Task: estimate the HSE06 result for Cu interstitial migration in zircon-type ZrSiO$_4$ (doubly positive, unpaired electrons: 1) (remark: this method missed its lab check).
Answer: migration energy along the [0 0 1] direction 0.31 eV

Task: estimate the r2SCAN with HSE06 band edges result for an Ag$_\text{Ge}$ center in zinc-blende GeSi (F$\bar{4}$3m, No. 216).
Answer: unpaired electron count at charge 0 1 and unpaired electron count at charge -1 0.00